DFT results

compound, space group, method, result
Al6 As1 P2 Sb3, "Pmm2, orthorhombic", GGA-PBEsol, cell volume V 299.2 Å³; number of atoms in the cell 12
Mn1 Na2 Se4 V1, "P2/m, monoclinic", r²SCAN, cell volume V (8 atoms) 169.4 Å³
Li2 O1, "Fm-3m, cubic", r2SCAN+D3, cell volume V (Z = 4) 92.76 Å³
Cd2 I1 P1, "R3m, rhombohedral", PBE+D3, "cell volume V (hexagonal axes, 12 atoms) 378.5 Å³; volume per atom 31.54 Å³"
NiSiO3, R-3, GGA-PBEsol, cell volume V (hexagonal axes) 260.1 Å³; number of formula units Z 6; volume per atom 8.670 Å³
Cs2 F6 K1 Mn1, "I4/mmm, tetragonal", r²SCAN, cell volume V (Z = 2) 368.8 Å³; volume per atom 18.44 Å³
S4 Ta1 Zr1, "P2/m, monoclinic", PBE+D3(BJ), cell volume V (6 atoms) 119.5 Å³
Sr4Al6O12Te sodalite, -, HSE, cell volume V 827.5 Å³; number of formula units Z 2; volume per atom 17.99 Å³
C1 Ge3 Pb2 Ta2, "Pmm2, orthorhombic", HSE, cell volume V 197.0 Å³; number of formula units Z 1; volume per atom 24.62 Å³
Cd4HgS5, R-3m, MACE-MPA-0 (machine-learned potential), cell volume V (hexagonal axes) 633.5 Å³; number of formula units Z 3; volume per atom 21.12 Å³
wurtzite AlAs, P63mc, GGA-PBEsol, cell volume V 91.66 Å³; number of formula units Z 2
8H-SiC, "P63mc, hexagonal", PET-OMat-S (machine-learned potential), cell volume V 167.7 Å³; number of atoms in the cell 16; volume per atom 10.48 Å³
AlCrGeSe5, R3m, r2SCAN+rVV10, "cell volume V (hexagonal axes, 24 atoms) 541.7 Å³"
Nb1 S1, "I41md, tetragonal", r²SCAN, cell volume V 124.7 Å³; number of formula units Z 4
Ho3 O6 Sc1, "R-3, rhombohedral", HSE, cell volume V (hexagonal axes) 829.8 Å³; number of formula units Z 6
As1 Hg1 P1, "R3m, rhombohedral", GGA-PBEsol, "cell volume V (hexagonal axes, Z = 3) 213.4 Å³; volume per atom 23.71 Å³"
Co1 F6 K2 V1, "I4/mmm, tetragonal", r2SCAN+rVV10, cell volume V (20 atoms) 267.8 Å³
GaAl5PAs5, Pm, GGA-PBE, cell volume V (12 atoms) 277.2 Å³
Al3 Nb1 Ti2, "Cmmm, orthorhombic", r²SCAN, cell volume V 194.4 Å³; number of atoms in the cell 12; volume per atom 16.20 Å³
V3GeN, Cmcm, r²SCAN, cell volume V 234.6 Å³; number of formula units Z 4
La1 Pt2 Y1, "Amm2, orthorhombic", r2SCAN+SOC, cell volume V (8 atoms) 189.0 Å³
S3 Si2 Te1, "Cm, monoclinic", HSE06+D3, cell volume V 356.5 Å³; number of formula units Z 2
K3LaBr6, C2/m, rev-vdW-DF2, cell volume V 791.7 Å³; number of atoms in the cell 20
A15 V3Ga, -, optB88-vdW, cell volume V 108.4 Å³; number of formula units Z 2
half-Heusler MgPdSb, -, revTPSS, cell volume V (Z = 4) 247.2 Å³
Sn2Zn3O5, R3m, SevenNet-0 (machine-learned potential), "cell volume V (hexagonal axes, 30 atoms) 449.6 Å³"
Br4 Ca1 I2 Th1, "C2, monoclinic", rVV10, cell volume V (16 atoms) 611.7 Å³
Cu3 F12 K4 Mn1, "Cmmm, orthorhombic", PBE+U, cell volume V 562.0 Å³; number of atoms in the cell 40
wurtzite-derived β-CuGaO2, -, r2SCAN+U+rVV10, cell volume V 187.4 Å³; number of formula units Z 4
Al2 P1 Sb1, "R3m, rhombohedral", r²SCAN, cell volume V (hexagonal axes) 297.0 Å³; number of formula units Z 3
Ag1 As4 Ga1 Ge2, "I-4, tetragonal", r²SCAN, cell volume V 376.6 Å³; number of atoms in the cell 16
GeSb2Po2Te2, R-3m, r2SCAN+rVV10, "cell volume V (hexagonal axes, 21 atoms) 667.0 Å³"